First-principles data

formula	symmetry	system	method	remark	result	lab value
Ca4Mn3O9	Cm	-	r²SCAN	-	volume 11.8 Å³/atom	-
Ni3Si	Pm-3m	-	BEEF-vdW	-	volume 10.9 Å³/atom	-
ScMn6Si6	P6/mmm	-	r²SCAN	-	volume 13.0 Å³/atom	-
RbF	Fm-3m	on the lattice of CsF	GGA-PBE	-	bulk modulus 9 GPa	unstrained RbF (NaCl structure, Fm-3m): bulk modulus = 26.2 GPa (298 K, adiabatic)
Os	P63/mmc	-	LDA	-	density of states within about 0.2 eV of the Fermi level 0.590 states/eV per atom; mean Fermi velocity 8.055 10⁵ m/s; Drude plasma energy (mean over directions) 8.627 eV; Drude plasma energy (in the basal plane) 8.143 eV; Drude plasma energy (along c) 9.523 eV; resistivity times mean free path, ρλ (mean over directions) 5.467 10⁻¹⁶ Ω m²	-
Mo2ReAlSi3B2	Amm2	-	r²SCAN	-	volume 11.8 Å³/atom	-
Si3Br2Cl5	P-1	-	r²SCAN+D4	-	volume 28.1 Å³/atom	-
Li6AuZn	Fm-3m	-	PBEsol, Reuss's bound at 300 K	-	Reuss bulk modulus at 300 K by PBEsol 25.6 GPa	-
NiMnO2	R-3m	-	r²SCAN+U	-	energy of formation -1.60 eV/atom	-
Ba2La2Mn4O11	Cmmm	double counting: fixed, kelvin: 600	PBEsol+DMFT at 600 K with a fixed double counting	-	magnetic ions' share of the states at the poorer edge of the gap by DMFT, taken as 0 if there is no gap or a wide band sets it 55 %	-
Li2BeF4	I4/m	-	r²SCAN+rVV10	-	density 1.73 g/cm³; cohesive energy 4.81 eV/atom	-
Ca2Sn2Ge3O12	I41/acd	-	r²SCANh	-	net moment 0.00 μB/atom	-
Pt2Al3	P-3m1	-	GGA-PBEsol	-	resistivity times mean free path, ρλ (along c) 27.18 10⁻¹⁶ Ω m²	-
ordered AlSb0.5P0.5	P-4m2	-	PET-OMat-S (machine-learned potential)	-	mean lattice thermal conductivity at 300 K 33.44 W/(m K); lattice thermal conductivity across the c axis at 300 K 36.28 W/(m K); lattice thermal conductivity along the c axis at 300 K 27.75 W/(m K); mean lattice thermal conductivity at 300 K with a single isotope of each element 34.18 W/(m K)	-
ordered SrHf0.5Ti0.5O3	P4/mmm	at 3 GPa	r²SCAN	doubtful	hole mass (harmonic mean over directions) 1.239 m_e	-
W	Im-3m	-2% biaxial strain in the (111) plane	GGA-PBEsol	-	resistivity times mean free path, ρλ (in the basal plane) 7.458 10⁻¹⁶ Ω m²; resistivity times mean free path, ρλ (along c) 7.489 10⁻¹⁶ Ω m²; energy relative to the unstrained cell 22.00 meV/atom; mean in-plane stress, positive in tension -11.46 GPa	-
2H graphite (C)	-	-1.5% uniaxial strain along [11-20]	rev-vdW-DF2	-	lattice constant c 6.592 Å; density 2.322 g/cm³; mean distance to the nearest neighbour 1.412 Å; shortest distance from C to its first shell of neighbours 1.412 Å; longest distance from C to its first shell of neighbours 1.426 Å; mean transverse strain 0.097 %	unstrained C (graphite, P63/mmc): a = 2.461, c = 6.708 Å (288 K, X-ray diffraction); unstrained C (hexagonal diamond (lonsdaleite, 2H), P63/mmc): density = 3.52 g/cm³ (theoretical density from lattice constants)
tavorite-type Li2V(PO4)F	-	-	r²SCAN+U	-	largest atomic moment 2.25 μB; magnetisation 0.00 T; lead of parallel spins over the best other order -7 meV per magnetic atom	-
Sc2SnF8	Cmc21	-	r²SCAN+rVV10, harmonic	-	lowest optical phonon at Γ (negative if imaginary) by r2SCAN 30 cm⁻¹; highest phonon at Γ without the LO shift by r2SCAN 647 cm⁻¹; lowest phonon among the waves that double the cell (negative if imaginary) by r2SCAN -39 cm⁻¹; most imaginary phonon (negative, or 0 if there is none) by r2SCAN -39 cm⁻¹; top of the phonon spectrum by r2SCAN 661 cm⁻¹	-
MnTcO3	R32	-	r²SCAN+U	-	density 5.88 g/cm³	-
NaAgBr2	Pmmn	-	r²SCAN	-	static permittivity 6.8	-
RuCuNb2	P4/mmm	-	GGA-PBEsol	-	resistivity times mean free path, ρλ (mean over directions) 9.743 10⁻¹⁶ Ω m²; resistivity times mean free path, ρλ (in the basal plane) 7.912 10⁻¹⁶ Ω m²; resistivity times mean free path, ρλ (along c) 18.14 10⁻¹⁶ Ω m²; Poisson's ratio (Hill average) 0.381; longitudinal speed of sound in a polycrystal 5.418 km/s; transverse speed of sound in a polycrystal 2.374 km/s	-
LiRhF4	I41md	-	r²SCAN	-	density 4.70 g/cm³; energy above competing phases -6 meV/atom; cohesive energy 4.04 eV/atom	-
CoCl2	P42/nmc	-	r²SCAN+rVV10	-	density 3.11 g/cm³; energy above competing phases 50 meV/atom; cohesive energy 3.56 eV/atom	CoCl2 (R-3m): density = 3.37 g/cm³ (298 K), cohesive energy = 3.42 eV per atom (heats of formation)